DFT results

formula; space group; system; method; acceptor ionization energy ΔEA from the valence band edge [eV]; deepest defect level measured from the nearest band edge [eV]
Cu3POSe3; Cm, No. 8; Ge-for-Se substitution; r²SCAN, against HSE06's band edges; 0.11; 0.41